Simulation summary

| Crystal | Space group | Theory | Remark | Result |
|---|---|---|---|---|
| Y2GeNbN5 | Cmc21, no. 36 | HSE06+SOC | - | Seebeck coefficient at zero doping and T = 600 K -330 μV/K; Seebeck coefficient at zero doping and T = 900 K -275 μV/K |
| hexaindium heptasulfide (In6S7) | P21/m, no. 11 | HSE06+SOC | - | Seebeck coefficient at zero doping and T = 600 K -82 μV/K; Seebeck coefficient at zero doping and T = 900 K -92 μV/K |
| silver scandium titanium sulfide Ag2Sc2TiS6 | P-31m, no. 162 | r2SCAN+SOC | The undoped crystal's own electrons and holes change the coefficient by 10 μV/K or more up to 10¹⁸ per cm³ at 600 K and up to 10¹⁹ at 900 K, and the second set's often at heavier doping and lower temperature too. Those values hang on the gap, and on giving electrons and holes the same relaxation time. r2SCAN usually makes a gap too narrow. HSE06 gives these bands a gap of 1.23 eV | Sa (undoped, 600 K) 158 μV/K; Sa (undoped, 900 K) 141 μV/K; Sc (undoped, 600 K) 462 μV/K; Sc (undoped, 900 K) 415 μV/K |
| potassium palladium sulfide K2PdS2 | Immm, no. 71 | r2SCAN+SOC | The undoped crystal's own electrons and holes change the coefficient by 10 μV/K or more up to 10¹⁸ per cm³ at 900 K, and the second set's often at heavier doping and lower temperature too. Those values hang on the gap, and on giving electrons and holes the same relaxation time. r2SCAN usually makes a gap too narrow. HSE06 gives these bands a gap of 2.24 eV | Seebeck coefficient at zero doping and T = 900 K -361 μV/K |
| CuAlZrS4 | Imma | HSE06+SOC | - | Seebeck coefficient at zero doping and T = 600 K -212 μV/K; Seebeck coefficient at zero doping and T = 900 K -125 μV/K |
| copper silver sulfide (AgCuS) | Cmcm, no. 63 | HSE06+SOC | - | Sa (undoped, 600 K) 378 μV/K; Sa (undoped, 900 K) 94 μV/K; Sc (undoped, 600 K) -776 μV/K; Sc (undoped, 900 K) -614 μV/K |
| NbIrSn | F-43m | r2SCAN+SOC | The undoped crystal's own electrons and holes change the coefficient by 10 μV/K or more up to 10¹⁸ per cm³ at 600 K and up to 10¹⁹ at 900 K, and the second set's often at heavier doping and lower temperature too. Those values, of which some even have their sign reversed, hang on the gap, and on giving electrons and holes the same relaxation time. HSE06 gives these bands a gap of 1.24 eV | Seebeck coefficient at zero doping and T = 600 K -337 μV/K; Seebeck coefficient at zero doping and T = 900 K -212 μV/K |
| Ca2VN3 | C2/c | r2SCAN+SOC | - | intrinsic S at T = 900 K along the principal axis with the second-largest σ 914 μV/K |
| MoGe2 | Pnma | r2SCAN+SOC | The undoped crystal's own electrons and holes change the coefficient by 10 μV/K or more up to 10²¹ per cm³ at 300 K, up to 10²¹ at 600 K and up to 10²¹ at 900 K, and the second set's often at heavier doping and lower temperature too. Those values, of which some even have their sign reversed, hang on the overlap, and on giving electrons and holes the same relaxation time | Sc (undoped, 300 K) -6 μV/K; Sc (undoped, 600 K) -25 μV/K; Sc (undoped, 900 K) -50 μV/K |
| β-diarsenic tritelluride | R-3m, no. 166 | HSE06+SOC | - | Seebeck coefficient at zero doping and T = 300 K -163 μV/K; Seebeck coefficient at zero doping and T = 600 K -95 μV/K; Seebeck coefficient at zero doping and T = 900 K -82 μV/K |
| silver copper aluminum selenide AgCuAl2Se4 | I-42m, no. 121 | HSE06+SOC | - | Sa (undoped, 900 K) -679 μV/K; Sc (undoped, 900 K) -656 μV/K |
| intermetallic Li3PrBi2 | P-3m1, no. 164 | r2SCAN+SOC | The undoped crystal's own electrons and holes change the coefficient by 10 μV/K or more up to 10²⁰ per cm³ at 300 K, up to 10²⁰ at 600 K and up to 10²⁰ at 900 K, and the second set's often at heavier doping and lower temperature too. Those values, of which some even have their sign reversed, hang on the overlap, and on giving electrons and holes the same relaxation time. r2SCAN can close a real gap. In the DFT code and without spin-orbit coupling, HSE06 gives these bands no gap | Sa (undoped, 300 K) -20 μV/K; Sa (undoped, 600 K) -36 μV/K; Sa (undoped, 900 K) -43 μV/K; Sc (undoped, 300 K) 3 μV/K; Sc (undoped, 600 K) 13 μV/K; Sc (undoped, 900 K) 28 μV/K |
| ordered Hg0.75Cd0.25Se | Pmn21, no. 31 | r2SCAN+SOC | The undoped crystal's own electrons and holes change the coefficient by 10 μV/K or more up to 10¹⁹ per cm³ at 300 K, up to 10²⁰ at 600 K and up to 10²⁰ at 900 K, and the second set's often at heavier doping and lower temperature too. Those values, of which some even have their sign reversed, hang on the gap, and on giving electrons and holes the same relaxation time. r2SCAN can close a real gap. HSE06 gives these bands a gap of 0.21 eV | Sc (undoped, 300 K) -91 μV/K; Sc (undoped, 600 K) -83 μV/K; Sc (undoped, 900 K) -78 μV/K |
| Cu2InAlS4 | I-42m | HSE06+SOC | - | Seebeck coefficient at zero doping and T = 900 K -612 μV/K |
| ordered Hg0.5Zn0.5Se0.5S0.5 | R3m, no. 160 | r2SCAN+SOC | The undoped crystal's own electrons and holes change the coefficient by 10 μV/K or more up to 10¹⁸ per cm³ at 600 K and up to 10¹⁹ at 900 K, and the second set's often at heavier doping and lower temperature too. Those values hang on the gap, and on giving electrons and holes the same relaxation time. r2SCAN usually makes a gap too narrow. HSE06 gives these bands a gap of 1.18 eV | Sa (undoped, 600 K) -354 μV/K; Sa (undoped, 900 K) -221 μV/K; Sc (undoped, 600 K) -441 μV/K; Sc (undoped, 900 K) -283 μV/K |
| ThGeTe | I4/mmm, no. 139 | r2SCAN+SOC | The undoped crystal's own electrons and holes change the coefficient by 10 μV/K or more up to 10²⁰ per cm³ at 300 K, up to 10²¹ at 600 K and up to 10²¹ at 900 K, and the second set's often at heavier doping and lower temperature too. Those values, of which some even have their sign reversed, hang on the overlap, and on giving electrons and holes the same relaxation time. r2SCAN can close a real gap. HSE06 gives these bands no gap | Sa (undoped, 600 K) -26 μV/K; Sa (undoped, 900 K) -19 μV/K; Sc (undoped, 300 K) 20 μV/K; Sc (undoped, 600 K) 35 μV/K; Sc (undoped, 900 K) 49 μV/K |
| K2Mg5Sn3 | I4/mmm | HSE06+SOC | - | Sa (undoped, 300 K) 16 μV/K; Sa (undoped, 600 K) -24 μV/K; Sa (undoped, 900 K) -46 μV/K; Sc (undoped, 300 K) 78 μV/K; Sc (undoped, 600 K) 52 μV/K |
| potassium copper selenide KCu3Se2 | C2/m, no. 12 | HSE06+SOC | - | Seebeck coefficient at zero doping and T = 600 K -337 μV/K; Seebeck coefficient at zero doping and T = 900 K -241 μV/K |
| LuBi2O4Cl | P4/mmm, no. 123 | r2SCAN+SOC | - | Sa (undoped, 900 K) -518 μV/K; Sc (undoped, 900 K) -761 μV/K |
| Ca5As3F | I4/mcm, no. 140 | HSE06+SOC | - | Sa (undoped, 900 K) 118 μV/K; Sc (undoped, 900 K) -713 μV/K |
| CdGaSbS | R3m, no. 160 | r2SCAN+SOC | The undoped crystal's own electrons and holes change the coefficient by 10 μV/K or more up to 10¹⁸ per cm³ at 600 K and up to 10¹⁹ at 900 K, and the second set's often at heavier doping and lower temperature too. Those values hang on the gap, and on giving electrons and holes the same relaxation time. r2SCAN usually makes a gap too narrow. HSE06 gives these bands a gap of 0.68 eV | Sa (undoped, 300 K) 140 μV/K; Sa (undoped, 600 K) 81 μV/K; Sa (undoped, 900 K) 57 μV/K; Sc (undoped, 300 K) -694 μV/K; Sc (undoped, 600 K) -427 μV/K; Sc (undoped, 900 K) -336 μV/K |
| ordered In2Se0.5S2.5 | Pmmn, no. 59 | HSE06+SOC | - | Sa (undoped, 900 K) -707 μV/K; thermopower S (undoped, b direction, 900 K) -445 μV/K; Sc (undoped, 900 K) -583 μV/K |
| GeSb4S7 | P21/m, no. 11 | HSE06+SOC | - | intrinsic Seebeck coefficient along the direction of highest electrical conductivity at 900 K -608 μV/K; intrinsic S at T = 900 K along the principal axis with the second-largest σ 80 μV/K |
| orthorhombic BaCu2S2 | - | r2SCAN+SOC | - | Seebeck coefficient at zero doping and T = 900 K -250 μV/K |